Calculated properties

At the r2SCAN+rVV10 level, rock salt tin selenide (Fm-3m) shows a total magnetic moment per atom of 0.0 μB/atom.
According to PBE, K₃LiGeO₄ (C2) has a total magnetic moment per atom of 0.0 μB/atom.
At the r2SCAN+rVV10 level, cubic rubidium lead iodide shows a total magnetic moment per atom of 0.0 μB/atom.
At the r2SCAN level, La₂W₃O₁₂ (lanthanum(III) tungstate) (C2/c) shows a total magnetic moment per atom of 0.0 μB/atom.
According to PBE, Eu₃Y₄Rh₄Te₅ (R-3m) has a total magnetic moment per atom of 0.4 μB/atom.
At the r2SCAN level, NaLiS (P2₁3) shows a total magnetic moment per atom of 0.0 μB/atom.
According to HSE06, LiBeP (P4/nmm) has a total magnetic moment per atom of 0.0 μB/atom.
According to r2SCAN, NbMoB₃ (Cmcm) has a total magnetic moment per atom of 0.0 μB/atom.
At the HSE06+D3 level, RbBiTh₂S₆ (C2/m) shows a total magnetic moment per atom of 0.0 μB/atom.
At the r2SCAN level, LiZr3P4 (Pm-3m) shows a total magnetic moment per atom of 0.0 μB/atom.
According to PBEsol, Na2Li7As3 (I4/mmm) has a total magnetic moment per atom of 0.0 μB/atom.
According to PBEsol, LiMgF₃ (R-3) has a total magnetic moment per atom of 0.0 μB/atom.
At the r2SCAN+rVV10 level, CoZnGa2 (P42/mnm) shows a total magnetic moment per atom of 0.0 μB/atom.
According to r2SCAN+D4, TiSe3 (P21/m) has a total magnetic moment per atom of 0.0 μB/atom.
According to PBE, EuMg2 (P63/mmc) has a total magnetic moment per atom of 0.0 μB/atom.
At the r2SCAN level, Ba2SrTi3O9 (P63/mmc) shows a total magnetic moment per atom of 0.0 μB/atom.
According to r2SCAN, NaLiSnS3 (Cc) has a total magnetic moment per atom of 0.0 μB/atom.
At the r2SCAN level, Sr₂BeTeO₆ (Fm-3m) shows a total magnetic moment per atom of 0.0 μB/atom.
According to r2SCAN+rVV10, TiRuP (P-62m) has a total magnetic moment per atom of 0.0 μB/atom.
At the r2SCAN+D3 level, AgTe₃I (Pmna) shows a total magnetic moment per atom of 0.0 μB/atom.
According to r2SCAN+rVV10, CaTeI (P2₁/c) has a total magnetic moment per atom of 0.0 μB/atom.
At the r2SCAN+rVV10 level, K₂SiH₃F₃ (R3m) shows a total magnetic moment per atom of 0.0 μB/atom.
According to r2SCAN, Li₂O₂ (lithium peroxide) (P-6m2) has a total magnetic moment per atom of 0.0 μB/atom.
According to r2SCAN, Li₂Ti₄N₅ (P-3m1) has a total magnetic moment per atom of 0.0 μB/atom.